DFT results

We ran Meep, on r²SCAN on SrGe3Si4 [P-3m1] and found that its wire-grid polarizer extinction ratio at 365 nm is 58.8 dB and its transmittance of the wire-grid polariser at a wavelength of 365 nm is 57 %.
We ran Meep, on r²SCAN with the gap of HSE06 on HgGe5Si2SbAs [C2] and found that its wire-grid polarizer extinction ratio at 365 nm is 37.4 dB and its transmittance of the wire-grid polariser at a wavelength of 365 nm is 61 %.
We ran Meep, on r²SCAN+rVV10 on Cu2HgSnTe3Se [Cm] and found that its wire-grid polarizer extinction ratio at 365 nm is 25.8 dB and its transmittance of the wire-grid polariser at a wavelength of 365 nm is 66 %.
When Heusler Fe2MnSi is calculated with Meep, on r²SCAN, the wire-grid polarizer extinction ratio at 365 nm is 37.5 dB and the transmittance of the wire-grid polariser at a wavelength of 365 nm is 67 %.
We ran Meep, on r²SCAN on W5Mo4Re3C12 [Amm2] (remark: a lower bound) and found that its wire-grid polarizer extinction ratio at 365 nm is 67.6 dB.